Calculated properties

Zn2SrGe2 [C2/m] was studied in r²SCAN, where its unit-cell volume equals 202.3 Å³ and its number of atoms in the cell equals 10. Within HSE, CdCaOSe [P63mc] is found to have a unit-cell volume (8 atoms) of 168.9 Å³ and a volume per atom of 21.11 Å³. Within r²SCAN, ZrTi2Pt2NiGe3 [Imm2] is found to have a unit-cell volume of 311.7 Å³ and a number of atoms in the cell of 18. GaCuGeS4 [I-4] was studied in r²SCAN, where its unit-cell volume equals 282.1 Å³, its number of formula units Z equals 2 and its volume per atom equals 20.15 Å³. Within vdW-DF3-opt2, Sn2AuK3O3 [P-3m1] is found to have a unit-cell volume of 213.3 Å³ and a number of formula units Z of 1. Within GGA-PBEsol, Sn2CdCuSb4 [I-4] is found to have a unit-cell volume (16 atoms) of 503.5 Å³. B1 BaO was studied in PET-OMat-S (machine-learned potential), where its unit-cell volume equals 176.6 Å³, its number of formula units Z equals 4 and its volume per atom equals 22.08 Å³. Al8Au3Ni [Pm-3m] was studied in r²SCAN, where its unit-cell volume equals 207.6 Å³ and its number of formula units Z equals 1. InScAl2O6 [P21/c] was studied in PET-MAD-S 1.6 (machine-learned potential), where its unit-cell volume equals 217.2 Å³ and its number of formula units Z equals 2. Within r2SCAN+rVV10, C24H31BN9Tl [R3m] is found to have a unit-cell volume (hexagonal axes) of 1917 Å³ and a number of formula units Z of 3. Ru2MoB4 [Immm] was studied in SevenNet-l3i5 (machine-learned potential), where its unit-cell volume equals 132.1 Å³, its number of atoms in the cell equals 14 and its volume per atom equals 9.433 Å³. Within MACE-MPA-0 (machine-learned potential), SnGaTi2Ge2 [P1] is found to have a unit-cell volume (Z = 2) of 205.7 Å³.